DFT results

[SCAN0] SnAg₂S₂Te (#36), uniaxial [100] strain of +1%: calculated min. direct gap = 1.988 eV
[PBEsol+DMFT] Mo₄HfSc (#216): max. long-lived d moment (PM state) = 0.076 Bohr magnetons, largest instantaneous d-shell moment m_inst = 1.773 Bohr magnetons, quasiparticle mass enhancement factor m*/m_b = 1.065
[DFT-r2SCAN] In₄P₂BiSb (#25): G_H = 24.28 GPa, VRH Young's modulus = 62.86 GPa, Poisson's ratio (Voigt–Reuss–Hill average) = 0.294, longitudinal sound speed in the polycrystalline material = 3.817 km s⁻¹, v_t (polycrystal) = 2.060 km s⁻¹, Debye temperature Θ_D from the average sound velocity = 218.2 K
[DFT-r2SCAN] TlRu(PO4)2 (R-3): ab-plane hole mass = 2.3 m0, hole effective mass along the c axis = 3.5 m0
[DFT-r2SCAN] Re₂Sc₅C₇ (#65): Fermi-level DOS projected onto Sc 3d orbitals (per eV per Sc atom) = 0.21, Fermi-level DOS projected onto Re 5d orbitals (per eV per Re atom) = 0.37, Fermi-level DOS projected onto C 2p orbitals (per eV per C atom) = 0.084
[DFT-r2SCAN] CuAg₂PS₄ (#82) (remark: signs depend on the cell's orientation): piezoelectric coefficient e14 = 0.59 C/m2, piezoelectric coefficient e15 = -0.14 C/m2, piezoelectric coefficient e31 = -0.01 C/m2, piezoelectric coefficient e36 = 0.22 C/m2
[r²SCAN+U+rVV10] NiCsSbCl₆ (#149): ab-plane hole mass = 20 m0, hole effective mass along the c axis = 19 m0
[DFT-r2SCAN] AgZr₄ (#12): C11 = 149 GPa, C12 = 65.5 GPa, C13 = 72.3 GPa, C22 = 155 GPa, C23 = 82.4 GPa, C33 = 143 GPa
[DFT-r2SCAN] AlSr₃HO₄ (#140): average volume per atom = 14 Å^3/atom
[DFT-HSE06] Ge₃PO₄F₃ (#1): unit-cell edge length a = 4.688 Å, b lattice parameter = 6.953 Å, unit cell dimension c = 7.335 Å
[r²SCAN+rVV10 shifted to the HSE06 gap] Cs2US2Br4 (C2/m): calculated optical absorption onset relative to E_g = 0.16 eV, photon energy at which the direct absorption coefficient reaches 10 μm⁻¹ = 2.84 eV, absorption coefficient at 589 nm from direct transitions = 0.00 per μm, ideal solar conversion efficiency of a 0.5 micron thick PV cell without phonon-assisted absorption = 8.4 %
[r²SCAN+U] chromic fluoride (CrF₃) (#227): number of electrons in occupied 3d states per Cr atom = 3.8, occupied Cr 3d band center relative to the valence band maximum = -2.18 eV, number of electrons in occupied 2p states per F atom = 5.6, occupied F 2p band center relative to the valence band maximum = -3.85 eV
[DFT-HSE06] Bi₂Hf₆As (#189): enthalpy of formation = -0.4 eV/atom
[DFT-PBEsol] Mg2V3Mo6N12 (P-31m): magnetic moment = 0.0 μB per atom
[HSE06, on the structure from r²SCAN+U] VNiO₃ (#2): high-frequency dielectric constant = 5.72
[DFT-r2SCAN] CuHfLa (#129): first-neighbor distance r(Hf–Cu) = 2.75 Å, first-neighbor distance r(La–Cu) = 3.21 Å